compound  space group  functional  result
Hf2SSe5Zr  Cm  r²SCAN+D3(BJ)  unit cell volume 446.5 Å³; number of formula units Z 2; volume per atom 24.81 Å³
AgPS4  P-1  rev-vdW-DF2  unit cell volume 304.9 Å³; number of formula units Z 2
Mo2C  P-3m1  optB88-vdW  unit cell volume (Z = 1) 38.27 Å³
A15 W  -  MS-B86bl  cell volume 128.2 Å³; number of atoms in the cell 8; volume per atom 16.03 Å³
FeNb4Si  P4/mcc  PBE  unit cell volume 195.6 Å³; number of formula units Z 2
Hf2N2SnTiZn2  Amm2  PET-OMAD-S (machine-learned potential)  volume of the unit cell (16 atoms) 231.5 Å³
MnAuF3  P1  r²SCAN+U  volume of the unit cell (80 atoms) 1122 Å³
HfIrNbTi  F-43m  r²SCAN  unit cell volume 269.2 Å³; number of formula units Z 4
CsMgSb  P4/nmm  r²SCAN+rVV10  unit-cell volume 214.1 Å³; number of formula units Z 2
Ru5NiSi6  C2/m  PBEsol  unit cell volume (Z = 2) 292.5 Å³
KPSn  P63mc  MS2  conventional cell volume (Z = 2) 175.7 Å³
BaCu3Si  P4/nmm  r²SCAN  cell volume V (Z = 2) 190.1 Å³